{"formula": "Rb2AgI", "sg": "R-3m, rhombohedral", "xc": "r2SCAN+rVV10", "net magnetic moment [μB/formula unit]": 0.00}
{"formula": "BeAuF7", "sg": "P3, trigonal", "xc": "r2SCAN+rVV10", "net magnetic moment [μB/formula unit]": 0.00}
{"formula": "Ta3Ir3ZnSb2", "sg": "Imm2", "xc": "HSE06", "net magnetic moment [μB/formula unit]": 0.00}
{"formula": "Ba2BiO4", "sg": "I4/mmm, tetragonal", "xc": "r2SCAN", "net magnetic moment [μB/formula unit]": 0.00}
{"formula": "Sr3HfFeRuO9", "sg": "P3m1, trigonal", "xc": "r2SCAN", "remark": "doubtful; another spin order may be lower", "net magnetic moment [μB/formula unit]": 4.00}
{"formula": "Zr2CrMnCo2", "sg": "Cmcm, orthorhombic", "xc": "HSEsol", "remark": "another spin order may be lower", "net magnetic moment [μB/formula unit]": 6.29}
{"formula": "Y2FeCo2", "sg": "Immm, orthorhombic", "xc": "r2SCAN", "net magnetic moment [μB/formula unit]": 0.00}
{"formula": "Tl2Fe2HfMo6O24", "sg": "P-1, triclinic", "xc": "r2SCAN+U", "net magnetic moment [μB/formula unit]": 0.00}
{"formula": "Sn2MoF8", "sg": "P-1", "xc": "r2SCAN+U+rVV10", "net magnetic moment [μB/formula unit]": 2.00}
{"formula": "Ca2Nb3O8", "sg": "C2/m", "xc": "r2SCAN", "net magnetic moment [μB/formula unit]": 0.00}
{"formula": "PdV2Se6", "sg": "C2/m", "xc": "r2SCAN+rVV10", "net magnetic moment [μB/formula unit]": 0.00}
{"formula": "CuZnP2O7", "sg": "P21/c", "xc": "r2SCAN", "net magnetic moment [μB/formula unit]": 0.00}
{"formula": "PdCoSi", "sg": "P-62m, hexagonal", "xc": "PBEsol", "net magnetic moment [μB/formula unit]": 0.44}
{"formula": "Ag3NpCl7", "sg": "Cm, monoclinic", "xc": "r2SCAN+U", "net magnetic moment [μB/formula unit]": 0.00}
{"formula": "Pb4SnSe5", "sg": "I4/m", "xc": "r2SCAN+rVV10", "net magnetic moment [μB/formula unit]": 0.00}
{"formula": "Mn4Co3Ni", "sg": "P4/mmm, tetragonal", "xc": "HSE06", "net magnetic moment [μB/formula unit]": 19.62}